Computed values

Sc2In2Al2GaN7 (No. 8); DFT-r2SCAN; unit cell volume 300.7 Å³; number of atoms in the cell 28
AgTi2As3 (No. 115); DFT-PBEsol; unit cell volume (6 atoms) 100.7 Å³
Zr2Ga (P63/mmc); DFT-HSE06; unit cell volume (6 atoms) 119.7 Å³; volume per atom 19.95 Å³
rutile-type ZrO2 (P42/mnm); PET-OMat-S (machine-learned potential); unit cell volume (6 atoms) 78.50 Å³
FeAlF5 (No. 15); r2SCAN+U; unit cell volume 325.9 Å³; number of atoms in the cell 28
LaCu2GeSi (No. 107); r2SCAN+SOC; unit cell volume (Z = 2) 175.4 Å³
TaNbN2 (No. 44); DFT-PBEsol; unit cell volume 85.06 Å³; number of formula units Z 2
RuPdNi2Ge4 (Pm); PET-OMat-S (machine-learned potential); unit cell volume 118.6 Å³; number of atoms in the cell 8; volume per atom 14.83 Å³
zinc-blende ZnSe; DFT-r2SCAN; unit cell volume 181.8 Å³; number of formula units Z 4
CaPbHfTiO6 (Pm); DFT-PBEsol (remark: doubtful: the cell's symmetry or starting geometry may have kept it from a lower structure); unit cell volume (Z = 1) 130.1 Å³; volume per atom 13.01 Å³
TiZrSnS6 (No. 8); DFT (LDA); unit cell volume 365.7 Å³; number of formula units Z 2; volume per atom 20.31 Å³
CaPbSn2O6 (No. 123); DFT-PBE; unit cell volume 137.1 Å³; number of formula units Z 1
ScFeAl2O6 (No. 164); DFT-PBE (remark: not the ground state); unit cell volume (Z = 1) 103.4 Å³
rutile TaO2 (P42/mnm); DFT-HSE06; unit cell volume 70.01 Å³; number of atoms in the cell 6; volume per atom 11.67 Å³
YSn2N3 (No. 139); DFT-PBEsol; unit cell volume 170.5 Å³; number of formula units Z 2; volume per atom 14.21 Å³
Au2B (No. 58); DFT-r2SCAN; unit cell volume 93.06 Å³; number of formula units Z 2
Rb2CuTaS4 (No. 70); r2SCAN+rVV10; unit cell volume (Z = 8) 1748 Å³
BeAlO(BO3) (No. 4); DFT-HSE06; unit cell volume (14 atoms) 132.7 Å³
Tl2AuTaS4 (Fddd); r2SCAN+rVV10; unit cell volume (Z = 8) 1685 Å³
Fe2AlGe (No. 225); DFT-r2SCAN; unit cell volume (Z = 4) 187.4 Å³
Hf4C2AsS (No. 187); DFT-PBEsol; unit cell volume (8 atoms) 119.6 Å³; volume per atom 14.95 Å³
Ba3AlN3 (No. 176); DFT-PBEsol; unit cell volume 312.4 Å³; number of atoms in the cell 14
Sn4S3Se5 (Cm); PBE+D3(BJ); unit cell volume 588.1 Å³; number of atoms in the cell 24
strontianite (SrCO3) (Pnma); PET-OMATPES (a learned potential that was trained on r2SCAN), at its own relaxed structure and not DFT's; unit cell volume (20 atoms) 258.2 Å³; volume per atom 12.91 Å³
Bi2O2Te (No. 166); PBE+D3(BJ); unit cell volume (hexagonal axes, Z = 3) 323.0 Å³
SbAs3Te6 (No. 11); r2SCAN+rVV10; unit cell volume (20 atoms) 626.0 Å³
Ba2ZrTiO6 (P4/mmm); DFT-PBEsol; unit cell volume (10 atoms) 135.6 Å³
LiVO3 (No. 15); DFT-r2SCAN; unit cell volume 514.4 Å³; number of formula units Z 8
rock-salt SrSe; DFT-PBE; unit cell volume 249.7 Å³; number of formula units Z 4; volume per atom 31.22 Å³
Ti6IrGa2 (No. 189); MACE-MPA-0 (machine-learned potential); unit cell volume (Z = 1) 148.5 Å³
ZnHOF (Cm); DFT-r2SCAN; unit cell volume 80.82 Å³; number of formula units Z 2
Al7P4As3 (Cm); DFT-PBEsol; unit cell volume (Z = 2) 601.3 Å³